DFT results

When RbTbIn2I6 (R3) is calculated with r²SCAN+rVV10, the mean Bader charge on rubidium atoms is 0.83 e, the mean Bader charge on terbium atoms is 1.90 e, the mean Bader charge on indium atoms is 0.65 e and the mean Bader charge on iodine atoms is -0.67 e.
When MgHfAgAu (F-43m) is calculated with r2SCAN meta-GGA, the mean Bader charge on magnesium atoms is 1.59 e, the mean Bader charge on hafnium atoms is 1.65 e, the mean Bader charge on silver atoms is -1.18 e and the mean Bader charge on gold atoms is -2.07 e.
When Li2PtF6 (P42/mnm) is calculated with r2SCAN meta-GGA, the mean Bader charge on lithium atoms is 0.92 e, the mean Bader charge on platinum atoms is 2.04 e and the mean Bader charge on fluorine atoms is -0.65 e.
When La2Ni (P-62m) is calculated with r2SCAN meta-GGA, the mean Bader charge on lanthanum atoms is 0.85 e and the mean Bader charge on nickel atoms is -1.70 e.
We ran r2SCAN meta-GGA on Cs3Nb5O14 (P31m) and found that its mean Bader charge on cesium atoms is 0.90 e, its mean Bader charge on niobium atoms is 2.74 e and its mean Bader charge on oxygen atoms is -1.17 e.
We ran r²SCAN+rVV10 on C11H10BrF3N2O3S (P-1) and found that its mean Bader charge on carbon atoms is 0.34 e, its mean Bader charge on hydrogen atoms is 0.13 e, its mean Bader charge on oxygen atoms is -1.40 e, its mean Bader charge on nitrogen atoms is -1.28 e, its mean Bader charge on sulfur atoms is 3.52 e and its mean Bader charge on bromine atoms is 0.27 e.
When NbPd4Pt4 (I4/mmm) is calculated with r2SCAN meta-GGA, the mean Bader charge on niobium atoms is 1.74 e, the mean Bader charge on palladium atoms is -0.04 e and the mean Bader charge on platinum atoms is -0.39 e.
When TaP2O7 (Pa-3) is calculated with r2SCAN meta-GGA, the mean Bader charge on tantalum atoms is 2.79 e, the mean Bader charge on phosphorus atoms is 3.94 e and the mean Bader charge on oxygen atoms is -1.53 e.